Within MACE-MPA-0 (machine-learned potential), ZnCuIrCa (R3m) is found to have a unit cell volume (hexagonal axes, Z = 3) of 241.7 Å³.

Ga₄SiGe₃P₄ (Cm) was studied in PET-MAD-S 1.6 (machine-learned potential), where its unit cell volume (24 atoms) equals 502.0 Å³.

Within r2SCAN+rVV10, K2(BF4)(HF2) (R3m) is found to have a unit cell volume (hexagonal axes, Z = 3) of 408.6 Å³.

Within LDA, PVO₄ (I4₁/amd) is found to have a unit cell volume (24 atoms) of 227.1 Å³.

TiMoTc2 (Fm-3m) was studied in r2SCAN, where its unit cell volume equals 237.6 Å³ and its number of atoms in the cell equals 16.

In₃PAs₂ (Cm) was studied in HSE06, where its unit cell volume (Z = 2) equals 330.2 Å³.

Within HSE12, V2Al3 (C2/m) is found to have a unit cell volume of 141.5 Å³, a number of atoms in the cell of 10 and a volume per atom of 14.15 Å³.

Mo₂Nb₂CN₃ (P3m1) was studied in rev-vdW-DF2, where its unit cell volume equals 84.56 Å³, its number of formula units Z equals 1 and its volume per atom equals 10.57 Å³.

InGaN2 (P4/mmm) was studied in PBE, where its unit cell volume (4 atoms) equals 47.05 Å³ and its volume per atom equals 11.76 Å³.

Within r2SCAN, LuOs3B2 (P6/mmm) is found to have a unit cell volume (6 atoms) of 78.72 Å³ and a volume per atom of 13.12 Å³.

Au₄SiP₈ (I4₁/a) was studied in r2SCAN, where its unit cell volume equals 987.5 Å³ and its number of formula units Z equals 4.

AlB2-type NbB₂ (P6/mmm) was studied in PBE, where its unit cell volume equals 27.85 Å³, its number of atoms in the cell equals 3 and its volume per atom equals 9.282 Å³.

Within r2SCAN, MnCoO₃ (R3̄) is found to have a unit cell volume (hexagonal axes) of 284.1 Å³ and a number of formula units Z of 6.

AlAgSr₂ (P2₁/m) was studied in r2SCAN, where its unit cell volume (Z = 2) equals 263.5 Å³.

HfCoKS₃ (P2₁/m) was studied in r2SCAN, where its unit cell volume (Z = 2) equals 264.7 Å³.

(H3O)SbF6 (I213) was studied in r2SCAN+rVV10, where its unit cell volume equals 983.0 Å³ and its number of formula units Z equals 8.

Within PBE, Cs₂GeSe₃ (C2/m) is found to have a unit cell volume of 975.6 Å³, a number of formula units Z of 4 and a volume per atom of 40.65 Å³.

Within HSE06, ZrK₂F₆ (P3̄1m) is found to have a unit cell volume of 167.3 Å³ and a number of atoms in the cell of 9.

PdMn₂Cr (Fm3̄m) was studied in r2SCAN (remark: doubtful), where its unit cell volume (Z = 4) equals 249.1 Å³ and its volume per atom equals 15.57 Å³.

TiSi3O8 (R3m) was studied in MACE-MPA-0+D3(BJ) (machine-learned potential), where its unit cell volume (hexagonal axes, 36 atoms) equals 678.0 Å³.

Within PET-OMAD-S (machine-learned potential), AlTi₄C₃ (P6₃/mmc) is found to have a unit cell volume of 188.9 Å³ and a number of atoms in the cell of 16.

VNbO₅ (P4/nmm) was studied in r2SCAN, where its unit cell volume equals 187.5 Å³ and its number of formula units Z equals 2.

Within r2SCAN, Ca₃CdO₈ (P2) is found to have a unit cell volume (Z = 1) of 150.7 Å³.

Zn₅Mg₃Te₈ (Pm) was studied in r2SCAN, where its unit cell volume equals 487.7 Å³ and its number of atoms in the cell equals 16.

CePt4In (F-43m) was studied in r2SCAN, where its unit cell volume (Z = 4) equals 442.8 Å³.

Hf2VW3 (P4/mmm) was studied in r2SCAN, where its unit cell volume equals 102.4 Å³ and its number of formula units Z equals 1.

Within r2SCAN, full-Heusler HfFe₂Si is found to have a unit cell volume of 200.6 Å³ and a number of formula units Z of 4.

Within PBE, Cr₄FeZnS₈ (F4̄3m) (remark: not the ground state) is found to have a unit cell volume of 1014 Å³ and a number of formula units Z of 4.

Ga₂Na₂GeS₆ (Fdd2) was studied in optB86b-vdW, where its unit cell volume equals 2064 Å³ and its number of formula units Z equals 8.

Lu2Pt6B (Fm-3m) was studied in r2SCAN, where its unit cell volume equals 572.0 Å³ and its number of formula units Z equals 4.

Within SevenNet-0 (machine-learned potential), ZrHfSr₂O₆ (Fm3̄m) is found to have a unit cell volume (40 atoms) of 579.7 Å³.

Fe₅Zr (F4̄3m) was studied in r2SCAN+rVV10, where its unit cell volume equals 321.9 Å³, its number of atoms in the cell equals 24 and its volume per atom equals 13.41 Å³.